Formula & Space group & Theory & Electron MFP at room temperature from r²SCAN [nm] \\
\hline
IrGe & No. 62 & phonons alone in r2SCAN, at 300 K & 3.6 \\
PtAu₄ & No. 87 & phonons alone in r2SCAN, at 300 K & 35.6 \\
CuS2 & Pa-3 & phonons alone in r2SCAN, at 300 K & 4.5 \\
Zr₄SiC₂ & No. 63 & phonons alone in r2SCAN, at 300 K & 4.3 \\